First-principles data

| crystal | symmetry | method | result |
|---|---|---|---|
| AuSn2SiAs3 | Pc, no. 7 | r2SCAN+rVV10 | unit cell volume (Z = 2) 336.1 Å³ |
| RhPCl2 | P3m1, no. 156 | rVV10 | volume of the conventional unit cell (4 atoms) 81.56 Å³; volume per atom 20.39 Å³ |
| NaBe2InF8 | C2/m, no. 12 | DFT (r2SCAN) | unit cell volume (Z = 2) 308.9 Å³ |
| In4SbP3 | P-43m, no. 215 | MACE-MPA-0 (machine-learned potential) | conventional cell volume 230.8 Å³; number of formula units Z 1 |
| NbWO2Cl6 | Imm2, no. 44 | r2SCAN+rVV10 | volume of the unit cell 464.2 Å³; number of atoms in the cell 20; volume per atom 23.21 Å³ |
| Li2SiTeO6 | R3, no. 146 | DFT (PBEsol) | cell volume V (hexagonal axes) 298.0 Å³; number of formula units Z 3 |
| In2Ga2SnO8 | C2/m, no. 12 | DFT (PBEsol) | cell volume V (26 atoms) 317.4 Å³ |
| MgPb2Sn2Te5 | R3m | DFT (r2SCAN) | cell volume V (hexagonal axes, 30 atoms) 966.0 Å³; volume per atom 32.20 Å³ |